Computed values

| compound | symmetry | theory | unit-cell volume (Z = 2) [Å³] |
|---|---|---|---|
| calcium copper phosphide (CaCuP) | P63/mmc | PBEsol | 107.0 |